Calculated properties

Q: What does HSE give for an interstitial N atom (N_i) in monoclinic HfO2 (No. 14) (remark: N_i can rearrange into a lower defect)?
A: The μ_spin(q = +3) is 0 Bohr magnetons, the μ_spin(q = +2) is 1 Bohr magnetons, the μ_spin(q = +1) is 0 Bohr magnetons, the μ_spin(q = 0) is 1 Bohr magnetons and the μ_spin(q = -1) is 0 Bohr magnetons.